Q: What does r²SCAN+U give for Sr4GaMoO8 [Cmmm]?
A: The Neel temperature is 3.6 K, the mean field temperature is 5.4 K, the Curie Weiss temperature is -4.7 K, the magnon bandwidth is 2.9 meV, the fastest magnon speed is 2.4 km/s and the slowest magnon speed is 0.64 km/s.

In experiments on BiCrO3 (C2/c), the Curie-Weiss temperature is -351 K (fit 250-400 K, Curie-Weiss fit). In experiments on BiCrO3 (perovskite), the Néel temperature is 110 K.
Task: estimate the r²SCAN+U result for BiCrO3 [R3c].
Answer: Neel temperature 57 K, mean field temperature 79 K, Curie Weiss temperature -81 K, magnon bandwidth 15 meV and fastest magnon speed 4.9 km/s

Q: What does r²SCAN+rVV10 give for orthorhombic C₈H₁₂FeN₂O₄S [Pmc2₁, no. 26]?
A: The Neel temperature is 5.4 K, the mean field temperature is 9.5 K, the Curie Weiss temperature is -6.8 K, the magnon bandwidth is 1.4 meV, the fastest magnon speed is 0.68 km/s and the slowest magnon speed is 0.24 km/s.

Q: What does r²SCAN+U give for tetragonal CrNiSbO₆ [P4₂nm, no. 102]?
A: The Neel temperature is 167 K, the mean field temperature is 246 K, the Curie Weiss temperature is 104 K, the magnon bandwidth is 140 meV and the fastest magnon speed is 13 km/s.

Q: What does r²SCAN+U+rVV10 give for monoclinic Co₂AgKCl₆ [C2/c, no. 15]?
A: The Neel temperature is 15 K, the mean field temperature is 48 K, the Curie Weiss temperature is -52 K, the magnon bandwidth is 8.5 meV, the fastest magnon speed is 4.4 km/s and the slowest magnon speed is 0.87 km/s.

Q: What does r²SCAN give for tetragonal Al₂PdIr₂CoTi₂ [P4̄m2, no. 115]?
A: The Neel temperature is 352 K, the mean field temperature is 450 K, the Curie Weiss temperature is 366 K and the magnon bandwidth is 279 meV.

Q: What does r²SCAN give for rhombohedral MnK₃O₃Se [R3c, no. 161]?
A: The Neel temperature is 4.7 K, the mean field temperature is 6.5 K, the Curie Weiss temperature is -1.6 K, the magnon bandwidth is 2.3 meV, the fastest magnon speed is 1.1 km/s and the slowest magnon speed is 0.52 km/s.

Task: estimate the r²SCAN+rVV10 result for AuCrTe2 [R-3m].
Answer: Neel temperature 104 K, mean field temperature 218 K, Curie Weiss temperature 194 K, magnon bandwidth 62 meV, fastest magnon speed 2.4 km/s and slowest magnon speed 1.7 km/s